Computed values

GeVO(PO4) (P-1), (100) surface by DFT (r2SCAN) -> surface ionization potential 5.06 eV